DFT results

Within r²SCAN with spin–orbit coupling, HfTa2Fe9 in R-3m is found to have a magnetic anisotropy constant of 3.21 MJ/m³, a magnetic anisotropy energy of 0.36 meV per magnetic atom, a magnetic anisotropy field of 6.1 T, a magnetic hardness parameter of 1.51, a bound on the energy product of 355 kJ/m³ and a spin magnetisation of 1.34 T.
YHfFe10 in Pmmm was studied in r²SCAN with spin–orbit coupling, where its magnetic anisotropy constant equals 0.52 MJ/m³, its magnetic anisotropy energy equals 0.055 meV per magnetic atom, its magnetic anisotropy field equals 0.81 T, its magnetic hardness parameter equals 0.50, its bound on the energy product equals 506 kJ/m³ and its spin magnetisation equals 1.60 T.
Mn2Pd3Ag in P4/mmm was studied in r²SCAN with spin–orbit coupling, where its magnetic anisotropy constant equals -0.66 MJ/m³ and its magnetic anisotropy energy equals -0.19 meV per magnetic atom.
K4MnCl6 in Im-3m was studied in r²SCAN with spin–orbit coupling, where its magnetic anisotropy constant equals 0.0010 MJ/m³.
Within r²SCAN with spin–orbit coupling, NiIr2Pt in I-4m2 is found to have a magnetic anisotropy constant of 2.57 MJ/m³, a magnetic anisotropy energy of 0.87 meV per magnetic atom, a magnetic anisotropy field of 29 T, a magnetic hardness parameter of 8.02, a bound on the energy product of 10 kJ/m³ and a spin magnetisation of 0.22 T.
Within r²SCAN with spin–orbit coupling, Mn3CoRh2As3 in Amm2 is found to have a magnetic anisotropy constant of 0.86 MJ/m³, a magnetic anisotropy energy of 0.17 meV per magnetic atom, a magnetic anisotropy field of 2.3 T, a magnetic hardness parameter of 1.12, a bound on the energy product of 172 kJ/m³ and a spin magnetisation of 0.93 T.
Mo2Fe3Si in P63/mmc was studied in r²SCAN with spin–orbit coupling, where its magnetic anisotropy constant equals -2.86 MJ/m³, its magnetic anisotropy energy equals -0.45 meV per magnetic atom and its spin magnetisation equals 1.13 T.
Within r²SCAN with spin–orbit coupling, KPbMnCl5 in C2/c is found to have a magnetic anisotropy constant of 0.026 MJ/m³ and a magnetic anisotropy energy of 0.040 meV per magnetic atom.